DFT results

Ba$_2$CoTiO$_6$ in C2/m, monoclinic by r²SCAN+U => shear modulus μ 52.0 GPa, elastic modulus (E) 137 GPa, negative ratio of transverse to axial strain 0.31, crystallographic density D$_x$ 5.95 g cm⁻³, bulk modulus B 122 GPa, A^U 1.5
C$_2$O$_2$Cl$_2$ in Pbca, orthorhombic by r²SCAN+rVV10 => average Bader volume of C 5.8 Å³, average Bader volume of O 18.3 Å³, average Bader volume of Cl 27.8 Å³
C$_{15}$H$_8$ClFO$_2$ in P$\bar{1}$, triclinic by r²SCAN+rVV10 => hole effective mass at 19° from the normal to the ac plane 3.5 m_e, m$_h$ at 17° to [100] 5.1 m_e
Sc6MnIr5 in Cmmm by r2SCAN => ρλ product along the least favorable axis 28.1 ×10⁻¹⁶ Ω m², current spin polarisation P 59 %
Y2RuAuC in P4/mmm by r2SCAN => wavelength at the reflectance minimum 540 nm, dip reflectivity R$_{dip}$ 44 %
CdZn(CO$_3$)$_2$ in R$\bar{3}$, rhombohedral, neutral O vacancy, O-rich limit by r2SCAN => energy of formation 4.61 eV
RbUSeS in R3m, rhombohedral by r²SCAN+rVV10 => U-site μ$_{spin}$ magnitude (incl. SOC) 2.43 μB, total m$_s$ (with SOC) 2.89 μB per formula unit
In$_3$GaSe$_2$S$_2$ in R3m, rhombohedral, uniaxially strained by -1.5% along [11$\bar{2}$0] by rVV10 => softest optical mode frequency at q = 0 (negative if unstable) 19.48 1/cm